Compound & Space group & Method & Result \\
\hline
potassium lithium rhodium hydride K$_2$LiRhH$_6$ & P$\bar{3}$m1 & DFT-r2SCAN & K 3p electron count per atom (filled states) 6.0; mean energy of the filled potassium 3p states measured from the valence band edge -12.46 eV; Rh 4d electron count per atom (filled states) 8.4; mean energy of the filled rhodium 4d states measured from the valence band edge -0.94 eV; H 1s electron count per atom (filled states) 1.3; mean energy of the filled hydrogen 1s states measured from the valence band edge -1.79 eV \\
Y4In3Al & P4/mmm & DFT-r2SCAN & Y 4d electron count per atom (filled states) 2.1; mean energy of the filled yttrium 4d states measured from the Fermi level -2.08 eV; In 5s electron count per atom (filled states) 1.2; mean energy of the filled indium 5s states measured from the Fermi level -5.96 eV; In 5p electron count per atom (filled states) 2.2; mean energy of the filled indium 5p states measured from the Fermi level -2.29 eV \\
C20H14N2O2 & P21/c & r2SCAN+rVV10 & N 2p electron count per atom (filled states) 3.6; mean energy of the filled nitrogen 2p states measured from the valence band edge -4.14 eV \\
KLuP$_2$S$_6$ & P$\bar{1}$ & DFT-r2SCAN & S 3p electron count per atom (filled states) 4.6; mean energy of the filled sulfur 3p states measured from the valence band edge -2.13 eV \\